DFT results

Calculations on the Va_C defect in monoclinic Cs2C2O4 (cesium oxalate) (P21/c, No. 14) (4e Wyckoff site, (x, y, z) = (0.33, 0.61, 0.67)) with r²SCAN with HSE06 band edges (remark: further charges may be stable) yield a trap level Et − Ev (0/+) of 1.04 eV, a trap depth Ec − Et (0/+) of 4.87 eV, a trap level Et − Ev (-/0) of 2.68 eV, a trap depth Ec − Et (-/0) of 3.24 eV, a trap level Et − Ev (2-/-) of 4.45 eV and a trap depth Ec − Et (2-/-) of 1.46 eV. Calculations on the Va_In defect in rhombohedral InGeSe (R-3m, No. 166) with r²SCAN+rVV10 with HSE06 band edges (remark: further charges may be stable) yield a trap level Et − Ev (-/0) of 0.02 eV and a trap depth Ec − Et (-/0) of 0.72 eV. With DFT (r2SCAN), we obtain for the F_i defect in alpha-gallium nitride (remark: F_i can rearrange into a lower defect) a trap level Et − Ev (-/+) of 0.10 eV. With r²SCAN with HSE06 band edges, we obtain for interstitial Ga in SrGa2O4 (P21/c) (remark: further charges may be stable) a trap level Et − Ev (+/3+) of 2.94 eV and a trap depth Ec − Et (+/3+) of 2.00 eV. With DD-RSH-CAM, we obtain for a substitutional vanadium impurity at the gallium site in tetragonal BaSr2GaO4F (I4/mcm, No. 140) a trap level Et − Ev (+/2+) of 2.80 eV, a trap depth Ec − Et (+/2+) of 4.63 eV, a trap level Et − Ev (0/+) of 4.09 eV, a trap depth Ec − Et (0/+) of 3.34 eV and a trap level Et − Ev (-/0) of 6.17 eV. With hybrid DFT (HSE06), we obtain for the Na_Cd defect in orthorhombic NaCdAs (Pnma, No. 62) a trap level Et − Ev (-/0) of 0.02 eV and a trap depth Ec − Et (-/0) of 0.22 eV. Calculations on P on Si's site in SiSe2 (I-42d) with hybrid DFT (HSE06) yield a trap level Et − Ev (0/+) of 1.88 eV, a trap depth Ec − Et (0/+) of 1.39 eV, a trap level Et − Ev (-/0) of 1.95 eV and a trap depth Ec − Et (-/0) of 1.33 eV. Calculations on the N_i defect in monoclinic Ba3NF3 (P21/m, No. 11) with hybrid DFT (HSE06) (remark: further charges may be stable) yield a trap level Et − Ev (-/0) of 1.82 eV and a trap depth Ec − Et (-/0) of 0.45 eV. Calculations on the Al_i defect in monoclinic GaAl2P3 (Cc, No. 9) with hybrid DFT (HSE06) (remark: further charges may be stable) yield a trap level Et − Ev (0/+) of 2.24 eV and a trap depth Ec − Et (0/+) of 0.05 eV. With hybrid DFT (HSE06), we obtain for the Si_P defect in monoclinic Ba2GeP2 (P21/c, No. 14) (4e Wyckoff site, (x, y, z) = (0.24, 0.1, 0.67)) a trap level Et − Ev (0/+) of 0.06 eV, a trap depth Ec − Et (0/+) of 0.88 eV, a trap level Et − Ev (-/0) of 0.51 eV and a trap depth Ec − Et (-/0) of 0.43 eV. With DD-RSH-CAM, we obtain for the Te_Ga defect in tetragonal Ga2TeSe2 (I41md, No. 109) (remark: From another starting structure this defect rearranged the whole cell, so a lower form exists, its energies are upper limits, and its levels may be wrong) a trap level Et − Ev (-/0) of 1.21 eV, a trap depth Ec − Et (-/0) of 1.74 eV, a trap level Et − Ev (3-/-) of 2.10 eV and a trap depth Ec − Et (3-/-) of 0.85 eV. With r²SCAN with HSE06 band edges, we obtain for O vacancy in Zr3TiO8 (I-42m) (site 8i at 0.21 0.21 0.16) (remark: further charges may be stable) a trap level Et − Ev (0/2+) of 4.04 eV and a trap depth Ec − Et (0/2+) of 1.09 eV. Calculations on the N_O defect in CrVO4-type indium phosphate (8g site at (0.24, 0.47, 0.25)) with hybrid DFT (HSE06) yield a trap level Et − Ev (-/0) of 2.27 eV and a trap depth Ec − Et (-/0) of 2.20 eV. With r²SCAN with HSE06 band edges, we obtain for the H_i defect in orthorhombic Ca3Ti2O7 (Cmc21, No. 36) a trap level Et − Ev (-/+) of 3.76 eV and a trap depth Ec − Et (-/+) of 0.30 eV. Calculations on the Te_i defect in monoclinic BaCa5Te6 (C2/m, No. 12) with hybrid DFT (HSE06) yield a trap level Et − Ev (0/+) of 0.11 eV and a trap depth Ec − Et (0/+) of 2.15 eV. With r²SCAN with HSE06 band edges, we obtain for the As_Si defect in orthorhombic CdSiAsP (I212121, No. 24) a trap level Et − Ev (0/+) of 1.24 eV, a trap depth Ec − Et (0/+) of 0.61 eV, a trap level Et − Ev (-/0) of 1.54 eV and a trap depth Ec − Et (-/0) of 0.31 eV. Calculations on the N_S defect in wurtzite-stannite Cu2HgSiS4 (Wyckoff position 2a (0, 0.36, 0.09)) with DD-RSH-CAM (remark: further charges may be stable) yield a trap level Et − Ev (-/0) of 1.27 eV and a trap depth Ec − Et (-/0) of 0.87 eV. With r²SCAN+rVV10 with HSE06 band edges, we obtain for the Dy_Cd defect in monoclinic ordered Cd0.5Zn0.5Te (Cm, No. 8) (Wyckoff position 2a (0.24, 0, 0.91)) (remark: 4f levels left out) a trap level Et − Ev (-/+) of 1.68 eV and a trap depth Ec − Et (-/+) of 0.16 eV. With hybrid DFT (HSE06), we obtain for the S_O defect in orthorhombic BaZnTe2O7 (Ama2, No. 40) (Wyck. 8c, x/a = 0.01, y/b = 0.14, z/c = 0.69) a trap level Et − Ev (0/2+) of 1.39 eV and a trap depth Ec − Et (0/2+) of 2.19 eV. Calculations on a nearest-neighbor Va_Al–Be_Al pair in wurtzite aluminum nitride with hybrid DFT (HSE06) (remark: Be_Al–v_Al(+1) can rearrange into a lower defect; the host may rearrange around Be_Al–v_Al(+1); Be_Al–v_Al can rearrange into a lower defect) yield a trap level Et − Ev (0/+) of 1.49 eV and a trap depth Ec − Et (0/+) of 4.11 eV. Calculations on the Va_Ga defect in monoclinic SrGaTaO5 (C2/c, No. 15) with hybrid DFT (HSE06) (remark: further charges may be stable) yield a trap level Et − Ev (2+/3+) of 1.57 eV, a trap depth Ec − Et (2+/3+) of 3.65 eV, a trap level Et − Ev (0/2+) of 1.81 eV, a trap depth Ec − Et (0/2+) of 3.41 eV, a trap level Et − Ev (3-/0) of 1.87 eV and a trap depth Ec − Et (3-/0) of 3.36 eV. Calculations on the S_Cd defect in tetragonal ordered Hg0.75Cd0.25S (I-42m, No. 121) with DD-RSH-CAM (remark: further charges may be stable) yield a trap level Et − Ev (3+/4+) of 0.21 eV, a trap depth Ec − Et (3+/4+) of 0.78 eV, a trap level Et − Ev (2+/3+) of 0.33 eV, a trap depth Ec − Et (2+/3+) of 0.66 eV, a trap level Et − Ev (+/2+) of 0.35 eV and a trap depth Ec − Et (+/2+) of 0.65 eV. With hybrid DFT (HSE06), we obtain for the Co_Hf defect in monoclinic Hf3N4 (hafnium(IV) nitride) (C2/m, No. 12) (4i position, fractional coordinates 0.23, 0, 0.73) (remark: further charges may be stable) a trap level Et − Ev (2+/3+) of 0.55 eV, a trap depth Ec − Et (2+/3+) of 1.34 eV, a trap level Et − Ev (-/2+) of 0.73 eV, a trap depth Ec − Et (-/2+) of 1.16 eV, a trap level Et − Ev (2-/-) of 0.93 eV and a trap depth Ec − Et (2-/-) of 0.95 eV. With DD-RSH-CAM, we obtain for the Fe_Zn defect in stannite-type CuZn2GaS4 a trap level Et − Ev (0/2+) of 0.79 eV and a trap depth Ec − Et (0/2+) of 2.58 eV.